* Nb3ON2 (space group P4/mmm): PBEsol+DMFT Sommerfeld constant 7.770 mJ/(mol K²)
* orthorhombic ScPdPtAg (space group Pmmm): r²SCAN E_hull 33 meV/atom, cohesive energy 4.96 eV/atom, DOS at the Fermi level 0.15 per eV per atom, unenhanced Sommerfeld coefficient γ 1.44 mJ/(mol K²), crystallographic density Dx 11.58 g/cm^3, formation enthalpy with spin-orbit coupling -0.775 eV/atom
* orthorhombic Mg2GaSn2 (space group Cmc2_1): r²SCAN E_hull 167 meV/atom, cohesive energy 2.55 eV/atom, DOS at the Fermi level 0.33 per eV per atom, unenhanced Sommerfeld coefficient γ 3.90 mJ/(mol K²), crystallographic density Dx 5.15 g/cm^3, formation enthalpy with spin-orbit coupling 0.004 eV/atom
* orthorhombic MgIn2 (space group Immm): r²SCAN E_hull 29 meV/atom, cohesive energy 2.25 eV/atom, DOS at the Fermi level 0.37 per eV per atom, unenhanced Sommerfeld coefficient γ 2.61 mJ/(mol K²), crystallographic density Dx 5.86 g/cm^3
* trigonal tribarium diantimonide (Ba3Sb2) (space group P-3m1): r²SCAN+rVV10 CV at 50 K 83.0 J/(mol K), CV at 100 K 111.5 J/(mol K), CV at 200 K 121.0 J/(mol K), CV at 298 K 123.0 J/(mol K), CV at 600 K 124.5 J/(mol K), CV at 1000 K 124.5 J/(mol K)
* orthorhombic BaGaBi3 (space group Pmn2_1): r²SCAN+rVV10 E_hull 144 meV/atom, cohesive energy 2.95 eV/atom, DOS at the Fermi level 0.51 per eV per atom, unenhanced Sommerfeld coefficient γ 6.05 mJ/(mol K²), crystallographic density Dx 8.30 g/cm^3, formation enthalpy with spin-orbit coupling -0.379 eV/atom
* Hf3Ge2P (space group Immm): r²SCAN E_hull 16 meV/atom, cohesive energy 5.96 eV/atom, DOS at the Fermi level 0.33 per eV per atom, unenhanced Sommerfeld coefficient γ 4.68 mJ/(mol K²), crystallographic density Dx 10.28 g/cm^3, formation enthalpy with spin-orbit coupling -0.922 eV/atom
* tetragonal V5W2Mo (space group I4/mmm): r²SCAN E_hull 10 meV/atom, cohesive energy 5.69 eV/atom, DOS at the Fermi level 1.06 per eV per atom, unenhanced Sommerfeld coefficient γ 20.00 mJ/(mol K²), crystallographic density Dx 10.55 g/cm^3, formation enthalpy with spin-orbit coupling -0.068 eV/atom
* melt-quenched amorphous As0.13Se0.87: r²SCAN+rVV10 (remark: a learned potential made the glass) vibrational entropy S_vib at 300 K 5.32 k_B per atom, vibrational zero-point energy 24.6 meV/atom
* tetragonal RuPt2Zn (space group P4/mmm): PBEsol+DMFT Sommerfeld constant 10.344 mJ/(mol K²)
* rhombohedral TiVN2 (space group R-3m), (0001) plane strained biaxially by -2.25%: PBEsol+DMFT Sommerfeld constant 8.328 mJ/(mol K²)
* C15 ZrZn2: r²SCAN CV at 50 K 21.3 J/(mol K), CV at 100 K 51.3 J/(mol K), CV at 200 K 67.5 J/(mol K), CV at 298 K 71.4 J/(mol K), CV at 600 K 74.1 J/(mol K), CV at 1000 K 74.4 J/(mol K)
* tetragonal SrAu2 (space group I4_1/amd): r²SCAN E_hull 32 meV/atom, cohesive energy 3.64 eV/atom, DOS at the Fermi level 0.34 per eV per atom, unenhanced Sommerfeld coefficient γ 2.37 mJ/(mol K²), crystallographic density Dx 10.09 g/cm^3, formation enthalpy with spin-orbit coupling -0.755 eV/atom
* triclinic V3S5 (space group P-1): r²SCAN E_hull 25 meV/atom, cohesive energy 4.75 eV/atom, DOS at the Fermi level 0.35 per eV per atom, unenhanced Sommerfeld coefficient γ 6.56 mJ/(mol K²), crystallographic density Dx 3.67 g/cm^3
* α-MnTe2O5: r²SCAN+U entropy of lattice vibrations at 50 K 21.6 J/(mol K), entropy of lattice vibrations at 100 K 60.0 J/(mol K), entropy of lattice vibrations at 200 K 131.2 J/(mol K), entropy of lattice vibrations at 298 K 188.8 J/(mol K), entropy of lattice vibrations at 600 K 310.4 J/(mol K), entropy of lattice vibrations at 1000 K 408.0 J/(mol K)
* monoclinic ZrNbSe4 (space group P2/m): PBEsol+DMFT Sommerfeld constant 6.954 mJ/(mol K²)